Ba2MgP2 [Cmc21] by r2SCAN+rVV10 shifted to the HSE06 gap => calculated absorption onset relative to the band gap 0.27 eV, direct-transition absorption onset at α = 10 × 10⁴ cm⁻¹ 2.46 eV, direct optical absorption coefficient α at λ = 589 nm 2.8 per μm, ideal PCE at 0.5 μm absorber thickness (direct transitions only) 20.3 %